Calculated properties

Cu$_3$Mo (space group P$\bar{6}$m2) by DFT (PBEsol) -> cell volume 50.50 Å³, number of atoms in the cell 4
PdZn (space group Pmmn) by MACE-MPA-0 (machine-learned potential) -> cell volume 59.67 Å³, number of atoms in the cell 4
stannite Cu$_2$S$_4$SiZn (space group I$\bar{4}$2m) by HSE06 hybrid DFT -> cell volume (16 atoms) 293.0 Å³
AlLiMg$_3$Te$_5$ (space group C222) by r2SCAN meta-GGA -> cell volume (Z = 4) 1291 Å³
Co8GeSi7 (space group R3) by GFN1-xTB (tight binding) -> cell volume (hexagonal axes, 48 atoms) 554.3 Å³, volume per atom 11.55 Å³
Fe$_4$Ni$_5$Pt (space group Amm2) by DFT (PBEsol) -> cell volume (Z = 2) 224.7 Å³, volume per atom 11.24 Å³
B$_2$Mg$_3$O$_6$ (space group R$\bar{3}$) by HSE06 hybrid DFT -> cell volume (hexagonal axes) 303.3 Å³, number of formula units Z 3, volume per atom 9.190 Å³
CsRbAl2S4 (space group C2) by DFT (PBEsol) -> cell volume (16 atoms) 463.9 Å³
NbSi$_6$Ta$_2$ (space group C222) by DFT (PBE) -> cell volume 264.9 Å³, number of atoms in the cell 18, volume per atom 14.72 Å³
cubic BaF2 (space group Fm-3m) by r2SCAN meta-GGA -> cell volume (Z = 4) 237.7 Å³
CuGaIrPd (space group F$\bar{4}$3m) by HSE12s -> cell volume (Z = 4) 214.8 Å³
K$_3$NaO$_2$ (space group R$\bar{3}$m) by HSE06 hybrid DFT -> cell volume (hexagonal axes, 36 atoms) 720.0 Å³
fcc Mo by EAM (force field) -> cell volume 69.90 Å³, number of atoms in the cell 4
Cl$_4$S (space group P$\bar{1}$) by r²SCAN+D4 -> cell volume (Z = 2) 286.7 Å³, volume per atom 28.67 Å³
GePb$_2$ (space group P3m1) by DFT-LDA -> cell volume (12 atoms) 410.2 Å³, volume per atom 34.18 Å³
F$_6$TiV (space group Fm$\bar{3}$m) by HSE06 hybrid DFT -> cell volume 482.9 Å³, number of atoms in the cell 32